Simulation summary

C<sub>14</sub>H<sub>32</sub>CaN<sub>10</sub>O<sub>16</sub> (P-1)
functional: r2SCAN+rVV10
unit cell volume: 638.8 Å³
number of atoms in the cell: 73
volume per atom: 8.750 Å³

ScRhIn<sub>5</sub> (P4/mmm)
functional: PET-MAD-S 1.6 (machine-learned potential)
unit cell volume: 152.8 Å³
number of formula units Z: 1